DFT results

According to PBE+D3(BJ), Se [Pm-3m, No. 221] has a cell volume V of 21.79 Å³ and a number of atoms in the cell of 1. According to PET-MAD-S 1.6 (machine-learned potential), marcasite-type RuSb$_{2}$ has a cell volume V (6 atoms) of 129.3 Å³. According to PET-MAD-S 1.6+D3(BJ) (machine-learned potential), Al3 In2 N5 [R3m, No. 160] has a cell volume V (hexagonal axes) of 368.5 Å³ and a number of formula units Z of 3. According to PET-OMat-S (machine-learned potential), Ge4 Ti3 Zr2 [P2$_{1}$/c, No. 14] has a cell volume V (18 atoms) of 310.3 Å³.